silver gallium oxide [Pna21, orthorhombic] by DFT (r2SCAN) -> formation energy -1.33 eV per atom
cesium lead chloride Cs4PbCl6 [R-3c, rhombohedral] by r2SCAN+rVV10 -> mean on site force constant (Cs) 29 N/m, mean on site force constant (Pb) 79 N/m, mean on site force constant (Cl) 33 N/m